First-principles data

| crystal | space group | theory | plasma frequency [eV] | √⟨v_F²⟩ [×10⁵ m/s] | λ × ρ0 [×10⁻¹⁶ Ω m²] | minimum plasma energy ħω_p [eV] | ħω_p (max) [eV] | product of bulk resistivity and mean free path (ρ0λ) along the optimal axis [×10⁻¹⁶ Ω m²] |
|---|---|---|---|---|---|---|---|---|
| Fe13Zn3 | Amm2 | r²SCAN | 5.24 | 4.44 | 11.9 | 5.05 | 5.44 | 10.2 |